Computed values

At the r²SCAN+rVV10 level, K2Na2CeS4 [C2/m] shows a volume of the conventional unit cell of 518.8 Å³ and a number of atoms in the cell of 18. At the DFT-r2SCAN level, InSbSe2 [R-3m] shows a volume of the conventional unit cell (hexagonal axes, Z = 3) of 326.9 Å³. According to r²SCAN+D4, K2Ce(PO4)2 [I4_1/amd] has a volume of the conventional unit cell (52 atoms) of 827.8 Å³. According to DFT-r2SCAN, Pd6PtGe [Cmmm] has a volume of the conventional unit cell (16 atoms) of 239.2 Å³ and a volume per atom of 14.95 Å³.